Computed values

With r²SCAN, we obtain for LaPdCd₂ (Cmcm) a mean ε2 over 800–2500 nm (interband only, no Drude term) of 28.
Calculations on MnCo2Zn2 (R-3m) with r²SCAN yield a mean ε2 over 800–2500 nm (interband only, no Drude term) of 15.
Calculations on Mg₂TaRh₅B₂ (P4/mbm) with r²SCAN yield a mean ε2 over 800–2500 nm (interband only, no Drude term) of 29.
Calculations on Cu₂TiSn (P4/mmm) with r²SCAN yield a mean ε2 over 800–2500 nm (interband only, no Drude term) of 41.
With r²SCAN, we obtain for Ti₂RhGe₂ (P4/mbm) a mean ε2 over 800–2500 nm (interband only, no Drude term) of 33.
Calculations on TiTeSe (C2/m) with r2SCAN+rVV10 yield a mean ε2 over 800–2500 nm (interband only, no Drude term) of 22.
With r²SCAN, we obtain for VMoB₂ (Amm2) a mean ε2 over 800–2500 nm (interband only, no Drude term) of 35.
With r2SCAN+rVV10, we obtain for Li₃Ba₂CdBi₄ (P-4m2) a mean ε2 over 800–2500 nm (interband only, no Drude term) of 2.3.